Computed values

At the r²SCAN level, orthorhombic PdErAs (space group Pnma, no. 62) shows an interband ε2 (3 eV) of 15 and an interband ε2 (5 eV) of 8.6. At the r²SCAN level, tetragonal PdNiFe2 (space group I4/mmm, no. 139) shows an interband ε2 (0.5 eV) of 25, an interband ε2 (0.75 eV) of 10, an interband ε2 (1 eV) of 11, an interband ε2 (1.25 eV) of 17, an interband ε2 (1.5 eV) of 27 and an interband ε2 (2 eV) of 23. According to r²SCAN, tetragonal Ga5Rh4Co (space group P4/mmm, no. 123) has an interband ε2 (3 eV) of 12 and an interband ε2 (5 eV) of 5.5. According to r²SCAN, Y3C2 (space group R-3c) has an interband ε2 (3 eV) of 8.4 and an interband ε2 (5 eV) of 5.2.